| Formula | Symmetry | System | Functional | Result |
|---|---|---|---|---|
| Ag₅Sr₂Zn₅ | Pmmm, #47 | - | r2SCAN meta-GGA | elastic constant (C11) 122 GPa; elastic constant (C12) 54.2 GPa; elastic constant (C13) 54.0 GPa; elastic constant (C22) 96.9 GPa; elastic constant (C23) 46.2 GPa; elastic constant (C33) 91.8 GPa |
| cubic CdS(111)A/Cr₂O₃(0001) heterojunction | - | - | r2SCAN+rVV10 with HSE06 band edges | valence offset (film less substrate) 0.492 eV; conduction offset (film less substrate) -1.94 eV |
| As₂LaPd₄ | P4₂/mnm, #136 | - | r2SCAN meta-GGA | width of hyperbolic range 0.00 eV; mean interband ε2 from 800 to 2500 nm 31 |
| Br₂ClIr | C2/m, #12 | - | r2SCAN+rVV10 | electron mass within layers 2.0 m_e; electron density of states mass 2.7 m_e; effective density of conduction states at 300 K 1.1e+20 per cm³; distance to the next conduction band 0.10 eV; hole mass 2.7 m_e; hole mass within layers 2.5 m_e |
| Sm3Os | Pnma | - | r2SCAN meta-GGA | mean Bader charge (Sm) 0.86 e; mean Bader charge (Os) -2.59 e |
| Ir₂NiPt₂Rh₄ | C2/m, #12 | - | r2SCAN meta-GGA | resistivity times mean free path along worst axis 13.0 ×10⁻¹⁶ Ω m² |
| Be2Si2As3P | Pm | - | HSE06 hybrid DFT | calculated band gap 1.15 eV |
| Zr5AgSb3 | P63/mcm | - | r2SCAN meta-GGA | elastic constant (C11) 222 GPa; elastic constant (C12) 82.4 GPa; elastic constant (C13) 59.8 GPa; elastic constant (C33) 242 GPa; elastic constant (C44) 50.9 GPa |
| In₃Se₂ | R3̄m, #166 | - | r2SCAN meta-GGA | phonon energy below which half of the resistivity at 77 K lies 8.6 meV |
| Ge₂LaRh(010) surface | Cmcm, #63 | terminated by Ge over La | r2SCAN meta-GGA | surface energy 1.32 J/m² |
| AgPRu | F4̄3m, #216 | - | HSE06 hybrid DFT | calculated band gap 0.00 eV |
| CsCeS2 | R-3m | - | r2SCAN+rVV10 | isochoric specific heat at 298 K 0.282 J/(g K) |